DFT results

| Formula | Symmetry | Theory | Result |
|---|---|---|---|
| TiRuNiAl | P4mm | PET-OMat-S (machine-learned potential) | unit cell volume (4 atoms) 54.25 Å³ |
| ZrMoTe<sub>4</sub> | Pmn2<sub>1</sub>, #31 | PBE+D3(BJ) | unit cell volume 310.8 Å³; number of formula units Z 2 |
| EuRu<sub>2</sub>Ge | P6<sub>3</sub>/mmc, #194 | PBE+U | unit cell volume (Z = 6) 440.9 Å³ |
| PbHgAsBr | R3m | PET-OMAD-S (machine-learned potential) | unit cell volume (hexagonal axes) 421.7 Å³; number of formula units Z 3; volume per atom 35.14 Å³ |
| Sr<sub>2</sub>TiNbO<sub>6</sub> | P4/mmm, #123 | GGA-PBEsol | unit cell volume (Z = 1) 124.4 Å³ |
| ZrOHI | R-3m, #166 | r2SCAN+D3(BJ)-ATM | unit cell volume (hexagonal axes) 384.8 Å³; number of formula units Z 6 |
| Nb<sub>5</sub>W<sub>3</sub>C<sub>8</sub> | I4/mmm, #139 | RPBE | unit cell volume (Z = 2) 357.5 Å³ |
| CrF3 | Pm-3m | GGA-PBE | unit cell volume (Z = 1) 56.20 Å³; volume per atom 14.05 Å³ |
| ZrTa<sub>3</sub> | Cmmm, #65 | r2SCAN meta-GGA | unit cell volume 152.9 Å³; number of atoms in the cell 8 |
| A15 Ta<sub>3</sub>Pt | - | EAM (force field) | unit cell volume 145.0 Å³; number of atoms in the cell 8 |
| FeB2 | P63/mmc | r2SCAN meta-GGA | unit cell volume 45.54 Å³; number of formula units Z 2 |
| SrAuTeF | P4/nmm, #129 | PET-MAD-S 1.6+D3(BJ) (machine-learned potential) | unit cell volume (8 atoms) 176.1 Å³ |